Simulation summary

C$_8$H$_{20}$F$_6$N$_4$O$_6$PRh$_2$ (P-1, #2) / r2SCAN+rVV10 / electric field gradient (EFG) V$_{zz}$ at rhodium nuclei -5.32 ×10²¹ V/m² / quadrupole asymmetry parameter for rhodium 0.17 / electric field gradient (EFG) V$_{zz}$ at phosphorus nuclei 1.53 ×10²¹ V/m² / quadrupole asymmetry parameter for phosphorus 0.58
Sc$_3$MgPd$_4$ (I4/mmm, #139) / r2SCAN (remark: metallic, and in good metals electrons carry most of the heat) / bulk/shear modulus ratio 2.92 / longitudinal wave velocity 4.89 km s⁻¹ / transverse acoustic velocity 2.37 km s⁻¹ / v$_m$ 2.67 km s⁻¹ / Debye temperature θ$_D$ 307 K / minimum lattice thermal conductivity 0.80 W m-1 K-1
Fe$_5$Pt$_4$ (I4/mmm, #139) / r2SCAN / ρ 14.18 g/cm3 / formation energy with respect to competing phases 61 meV atom⁻¹ / atomisation energy per atom 5.37 eV per atom / density of states at the Fermi level 0.59 per eV per atom
CaRuPtSi2 (I-4m2) / HSE06 / mean density of states in a window of roughly ±0.2 eV centred on E$_F$ 0.227 states/eV per atom
YOI (Pnma, #62) / HSE06 / calculated energy band gap 4.34 eV
V3MoRu2 (P4/mmm) / r2SCAN / magnetic transition temperature from mean-field theory (MFT) 191 K / Curie–Weiss θ 191 K / magnon band width 281 meV
BiScO$_4$ (Cmmm, #65), T = 300 K / r2SCAN / median heat-carrier speed in the least thermally conductive direction 2.3 km s⁻¹ / median lifetime of heat-carrying phonons along the direction of lowest thermal conductivity 17 ps
ScIr$_2$B$_2$ (I4/mmm, #139) / r2SCAN / ε$_2$^inter(3 eV) 18 / ε$_2$^inter(5 eV) 9.8
Fe2Ge3 (R-3c) / r2SCAN / Curie–Weiss θ -713 K
C$_{14}$N$_2$H$_6$SeS (P1, #1), at 4.5 GPa / ωB97X / calculated smallest direct gap 6.627 eV
Sr$_2$MgAl (P4mm, #99) / r2SCAN / frequency of the lowest Γ-point optical mode (negative values denote imaginary frequencies) 54.10 1/cm
CaPtAuIn (R3m), on the lattice of SrPtAuIn / AM05 / mean density of states in a window of roughly ±0.2 eV centred on E$_F$ 0.458 states/eV per atom / Fermi velocity averaged over the Fermi surface 7.398 10⁵ m/s